Task: estimate the PBE result for hexagonal V7Ru6P8 (P6/m).
Answer: unit cell volume 281.0 Å³ and number of atoms in the cell 21

Q: What does r2SCAN give for GeSiHI (P3m1)?
A: The unit cell volume is 100.6 Å³ and the number of formula units Z is 1.

Q: What does r2SCAN give for tetragonal TiVNi (P4/nmm)?
A: The unit-cell volume is 80.46 Å³ and the number of atoms in the cell is 6.

Task: estimate the PBEsol result for monoclinic LaScPd10Ge4 (C2/m).
Answer: unit cell volume 533.9 Å³ and number of atoms in the cell 32

Q: What does MEAM (force field) give for orthorhombic MnFeCo3Ni3 (Cmmm)?
A: The unit cell volume is 360.0 Å³ and the number of atoms in the cell is 32.

Q: What does r2SCAN give for monoclinic FeNi2 (P2/m)?
A: The conventional cell volume is 131.4 Å³ and the number of formula units Z is 4.

Task: estimate the PBEsol result for epsilon-Ti2N (P42/mnm).
Answer: conventional cell volume (Z = 2) 72.26 Å³

Task: estimate the r²SCANh result for monoclinic Pb2(SeO3)(SeO4) (P21/m).
Answer: unit-cell volume 345.0 Å³ and number of formula units Z 2

Q: What does PET-OMat-S (machine-learned potential) give for cubic Nb3Pd (Pm-3n)?
A: The volume of the unit cell is 140.7 Å³ and the number of formula units Z is 2.

Q: What does r²SCAN+rVV10 give for rhombohedral Li2ReI6 (R32)?
A: The cell volume V (hexagonal axes, Z = 6) is 1790 Å³.

Task: estimate the r2SCAN result for orthorhombic Li2Nb3O3 (Amm2).
Answer: volume of the conventional unit cell (Z = 20) 1768 Å³

Task: estimate the PBEsol result for tetragonal BaCaGa (P4/nmm).
Answer: unit cell volume (Z = 2) 203.2 Å³

Q: What does r2SCAN give for monoclinic Pb2Si4C5Ge (Cm)?
A: The unit cell volume (24 atoms) is 339.7 Å³ and the volume per atom is 14.15 Å³.

Q: What does HSE06 give for L12 Pt3Pb (Pm-3m)?
A: The unit cell volume is 67.82 Å³ and the number of formula units Z is 1.

Task: estimate the r2SCAN result for Ba2Mn2ZnAs2O2 (I4/mmm).
Answer: cell volume (Z = 2) 351.5 Å³

Q: What does r²SCAN+rVV10 give for Au2Cu3NiBi2 (Amm2)?
A: The unit cell volume is 274.6 Å³ and the number of formula units Z is 2.

Task: estimate the BEEF-vdW result for CaCu2Ga3 (P6/mmm).
Answer: unit-cell volume 105.9 Å³ and number of formula units Z 1

Q: What does HSEsol give for triclinic Rb4LiSn8TeI2BrCl16 (P1)?
A: The volume of the conventional unit cell (Z = 1) is 1062 Å³.

Q: What does PET-OMAD-S (machine-learned potential) give for half-Heusler LiZnAs?
A: The conventional cell volume is 203.2 Å³ and the number of formula units Z is 4.

Task: estimate the r2SCAN result for trigonal Sr2AlSn3 (P3m1).
Answer: unit-cell volume (Z = 1) 189.4 Å³

Task: estimate the vdW-DF2 result for monoclinic SrVSbO6 (Cm).
Answer: unit cell volume 274.5 Å³ and number of formula units Z 2

Q: What does HSE06 give for tetragonal Zn4O3S (I-42m)?
A: The volume of the conventional unit cell is 218.7 Å³, the number of atoms in the cell is 16 and the volume per atom is 13.67 Å³.

Task: estimate the r²SCAN+SOC result for cubic RuAgZn2 (Fm-3m).
Answer: unit cell volume (16 atoms) 225.9 Å³

Q: What does SevenNet-l3i5 (machine-learned potential) give for monoclinic Sc2Y3AlN6 (P2/m)?
A: The unit-cell volume is 153.0 Å³ and the number of formula units Z is 1.